DFT results

orthorhombic BAl2N3 in Imm2, No. 44
functional: GGA-PBEsol
relative permittivity εr (electronic contribution, averaged over directions): 4.841
directionally averaged long-wavelength refractive index: 2.200

tetragonal Ba3PtO4 in I4/mmm, No. 139, -0.5% (001) biaxial strain
functional: r²SCAN
relative permittivity εr (electronic contribution, averaged over directions): 5.036
directionally averaged long-wavelength refractive index: 2.244
refractive index difference ne − no: -0.207

Rb3SbTe3 in R3m
functional: GGA-PBEsol
remark: doubtful
relative permittivity εr (electronic contribution, averaged over directions): 5.628
directionally averaged long-wavelength refractive index: 2.372

monoclinic Sr2Ca4TeS5 in C2, No. 5
functional: GGA-PBEsol
relative permittivity εr (electronic contribution, averaged over directions): 5.413
directionally averaged long-wavelength refractive index: 2.327

K2PtCl6-type Rb2TiCl6
functional: DFT-LDA
relative permittivity εr (electronic contribution, averaged over directions): 3.428
directionally averaged long-wavelength refractive index: 1.852
refractive index difference ne − no: 0.000

orthorhombic Ca2MgSe3 in Immm, No. 71
functional: GGA-PBEsol
relative permittivity εr (electronic contribution, averaged over directions): 6.158
directionally averaged long-wavelength refractive index: 2.482

monoclinic RbK2TlI4 in P2/m, No. 10
functional: AK13
relative permittivity εr (electronic contribution, averaged over directions): 2.722
directionally averaged long-wavelength refractive index: 1.650

Cs3KAu2AsP in Pm
functional: r2SCAN+D4
remark: doubtful
relative permittivity εr (electronic contribution, averaged over directions): 6.273
directionally averaged long-wavelength refractive index: 2.505